Computed values

| formula | system | theory | binding energy per unit area between the two layers [J m⁻²] |
|---|---|---|---|
| GaInS2 | 2D sheet, two layers, parallel, S over a hollow | PET-OMAD-S+D3(BJ) (machine-learned potential) | 0.442 |
| PtSSe | 2D sheet, two layers, parallel, Se over S | PBE+D3(BJ) | 0.283 |
| In2S3 | 2D sheet, two layers, turned 180°, S over In | PET-OMAD-S+D3(BJ) (machine-learned potential) | 0.517 |
| GaTe | 2D sheet, two layers, parallel, Te over a hollow | PET-OMat-S+D3(BJ) (machine-learned potential) | 0.297 |
| BiSnSbS4 | 2D sheet, two layers, parallel, S over S | LDA | 0.120 |
| Ge2Sb2S5 | 2D sheet, two layers, parallel, S over Sb | rev-vdW-DF2 | 0.286 |
| Sb2SSeTe | sheet, two layers, turned 180°, Te over Sb | PBE+D3(BJ) | 0.383 |
| SbBiSeTe2 | sheet, two layers, turned 180°, Te over Te | r²SCAN+rVV10 | 0.170 |
| SnS2 | sheet, two layers, turned 180°, S over S | r²SCAN+D3(BJ) | 0.162 |
| WSSe | 2D sheet, two layers, parallel, S over Se | SevenNet-0+D3(BJ) (machine-learned potential) | 0.442 |
| InS | sheet, two layers, turned 180°, S over S | optB88-vdW | 0.214 |
| C | 2D sheet, two layers, parallel, C over C | rev-vdW-DF2 | 0.270 |